Formula, Symmetry, Case, Theory, Remark, Result, expt.
HgNiO2, R-3m, "temperature: 300, grain: 50", r2SCAN+U, -, "four-phonon contribution to the total scattering rate of heat-carrying phonons at room temperature (BTE, r2SCAN+U) 9.0 %; thermal-conductivity-weighted median phonon mean free path Λ50 at room temperature (Boltzmann transport, r2SCAN with Hubbard U) 61.6 nm; r2SCAN+U lattice thermal conductivity at room temperature for a grain size of 50 nm, normalized to the bulk value 47 %", -
GeSe₄Yb₂, "P2₁/m, #11", -, r2SCAN+rVV10, -, number of 4p electrons per selenium atom in filled states 4.5; centroid of the occupied Se 4p PDOS (EF = 0) -3.73 eV, -
HfCu4Al8, I4/mmm, -, r²SCAN, -, stiffness matrix element C11 210 GPa; stiffness matrix element C12 94.1 GPa; stiffness matrix element C13 73.5 GPa; stiffness matrix element C33 232 GPa; stiffness matrix element C44 59.3 GPa; stiffness matrix element C66 88.0 GPa, -
radium copper oxide Ra₂Cu₂O₅, "Pna2₁, #33", -, r2SCAN+U+rVV10, -, bulk modulus B 43 GPa, -
CFK₃O₃, "R3̄c, #167", -, r²SCAN, -, first-order pressure coefficient of the electronic gap 148 meV/GPa; calculated band-gap deformation potential dE_g/d ln V -5.10 eV; calculated dE_g^dir/d ln V -5.10 eV; bulk modulus 34.4 GPa, -
LiTl2CrF6, P-3m1, -, "harmonic phonons (r2SCAN, with PBEsol+U's Born charges)", -, lithium mean force constant ⟨F⟩ calculated with r2SCAN 31 N/m; RMS displacement of Li along one axis at 298 K (r2SCAN) 0.174 Å, -
NbZn3Ga3, R-3m, -, r²SCAN, -, formation energy from the elements -0.2 eV atom⁻¹, -
Li-Ta-Os compound LiTa₃Os₄, "I4/mmm, #139", -, r²SCAN, -, ρ 17.90 g/cm³; cohesive energy 7.64 eV atom⁻¹; N(EF) 0.126 per eV per atom, -
yttrium ruthenium gold carbide Y₂RuAuC, "P4/mmm, #123", -, r²SCAN, -, Y-site Vzz -14.6 ×10²¹ V/m²; asymmetry parameter η of the Y EFG tensor 0.44; Ru-site Vzz -32.9 ×10²¹ V/m²; asymmetry parameter η of the Ru EFG tensor 0.00; magnitude of the Ru quadrupole coupling constant 366 MHz; highest Ru NQR frequency 110 MHz, -
Cu6GaO8, Fm-3m, -, r²SCAN, -, L* (CIELAB colour) 52; a* -3; b* value -11; colour coordinate C* (CIELAB) 12, -
Ba₇Cl₂F₁₂, "P6̄, #174", electrons in the conduction band, HSE06 with spin–orbit coupling, -, peak relaxation-time-normalized power factor at room temperature 3.4 ×10¹⁰ W/(m K² s); peak relaxation-time-normalized power factor at 600 K 9.1 ×10¹⁰ W/(m K² s); peak relaxation-time-normalized power factor at 900 K 14 ×10¹⁰ W/(m K² s), -
mercury gallium bromide HgGaBr, "P3m1, #156", -, r2SCAN+rVV10, -, threshold photon energy ħω_ib for interband absorption 1.46 eV; solar energy absorption of an opaque layer 64 %; fraction of daylight transmitted by a 10-nm-thick film 36 %; hyperbolic window width 0.00 eV; ⟨ε2^inter⟩ (800–2500 nm) 0.20, -
P63/mmc Mo2GaC(0001) on P63/mmc K3As(0001), -, -, r2SCAN+rVV10, -, closest atomic contact across the interface 2.46 Å; interfacial dipole 2.74 eV, -
Ir-Ag-Cu-Al compound IrAg₂CuAl₄, "P3m1, #156", +1.6% uniaxial deformation along [112̄0], r²SCAN, -, lowest q = 0 optical phonon frequency ν_opt (minus sign if imaginary) 39.91 1/cm, -
barium palladium osmium oxide Ba₂PdOsO₆, "C2/m, #12", 189Os Mössbauer spectroscopy, r²SCAN, -, Os isomer shift relative to a ¹⁸⁹Ir source -0.87 mm/s, -
Hf2B2O7, Pnma, -, "a learned potential, harmonic, on a structure that the potential relaxed and DFT didn't", -, "wavenumber of the lowest-lying q = 0 optical phonon computed with an ML potential (negative for an unstable mode) 82 1/cm; highest zone-centre mode wavenumber from an ML force field neglecting LO/TO splitting 1143 1/cm; minimum phonon frequency over cell-doubling q-points with a machine-learned interatomic potential (negative values denote imaginary frequencies) 52 1/cm; largest imaginary phonon frequency from a machine-learning potential (given as negative, 0 if none) 0 1/cm; upper limit of the phonon spectrum predicted by an ML potential 1226 1/cm; mean phonon frequency ⟨ω⟩ (MLIP) 530 1/cm", -
Ti-Ta-W compound Ti₃Ta₄W₂, "P1̄, #2", -, r²SCAN, -, number of 3d electrons per titanium atom in filled states 2.9; centroid of the occupied Ti 3d PDOS (EF = 0) -1.31 eV; number of 5d electrons per tantalum atom in filled states 4.1; centroid of the occupied Ta 5d PDOS (EF = 0) -1.86 eV; number of 5d electrons per tungsten atom in filled states 5.1; centroid of the occupied W 5d PDOS (EF = 0) -1.95 eV, -
Wadsley–Roth Nb₉O₂₅P, "I4̄, #82", valence-band holes, r2SCAN with spin–orbit coupling, -, thermopower S with 1e+18 carriers/cm³ at 900 K 767 uV/K; thermopower S with 1e+19 carriers/cm³ at 900 K 569 uV/K; thermopower S with 1e+20 carriers/cm³ at 900 K 371 uV/K; thermopower S with 1e+21 carriers/cm³ at 900 K 179 uV/K, -
manganese indium osmium oxide MnIn₂OsO₈, "Cmmm, #65", -, r2SCAN+U, -, In-site Vzz 6.83 ×10²¹ V/m²; asymmetry parameter η of the In EFG tensor 0.65, -
zinc manganese fluoride ZnMn₄F₁₀, "R3̄m, #166", -, r2SCAN+U, -, asymptotic Curie temperature -35 K, -
lithium vanadium ruthenium silicide LiVRuSi, "F4̄3m, #216", -, r²SCAN, -, valence-band separation Ev1 − Ev2 0.00 eV, -
Mn3O4, I41/a, -, r2SCAN+U, -, energy separation to the next valence band of the same spin 0.02 eV, -
AgAsPdSbSr, "P4/nmm, #129", -, r2SCAN+SOC, -, formation energy from the elements -0.6 eV atom⁻¹, -
ordered ZnIn₀.₅Ga₀.₅AsS, "Pm, #6", -, r²SCAN, -, formation energy from the elements -0.6 eV atom⁻¹, -
Ti-Ta-Sn compound Ti₆TaSn, "Amm2, #38", -, r²SCAN, -, 3d-projected local density of states at the Fermi level per eV per titanium atom 1.06; 5d-projected local density of states at the Fermi level per eV per tantalum atom 1.06; 5s-projected local density of states at the Fermi level per eV per tin atom 0.013; 5p-projected local density of states at the Fermi level per eV per tin atom 0.25, -
FK₅La₄O₁₆Si₄, "I4̄, #82", -, r²SCAN, -, E_above_hull 0.0 meV per atom; cohesive energy 6.02 eV atom⁻¹; ρ 4.36 g/cm³, -
O₈P₂PdSr, "C2/c, #15", calculated at 600 K, r²SCAN, -, ω at 50% κph accumulation 62 1/cm; ω at 90% κph accumulation 456 1/cm, -
Y6SiAs2Se3, C2/m, -, r²SCAN, -, stiffness matrix element C11 174 GPa; stiffness matrix element C12 27.9 GPa; stiffness matrix element C13 31.7 GPa; stiffness matrix element C22 146 GPa; stiffness matrix element C23 63.3 GPa; stiffness matrix element C33 139 GPa, -
LiMnVF6, P42nm, -, r2SCAN+U, -, stiffness matrix element C11 99.4 GPa; stiffness matrix element C12 69.1 GPa; stiffness matrix element C13 52.1 GPa; stiffness matrix element C33 136 GPa; stiffness matrix element C44 22.1 GPa; stiffness matrix element C66 60.8 GPa, -
TiSn2, I4/mcm, -, GGA-PBEsol, without LO-TO splitting, ω_max(Γ) 270 1/cm, -
strontium indium antimonide Sr₁₁InSb₉, "Iba2, #45", -, HSE06, -, calculated VBM–CBM gap 1.4 eV, -
La-Al compound La₃Al, "I4/mmm, #139", -, GGA-PBEsol, -, calculated VBM–CBM gap 0.0 eV, "La3Al (P63/mmc): band gap = 0 eV (a metal, no gap)"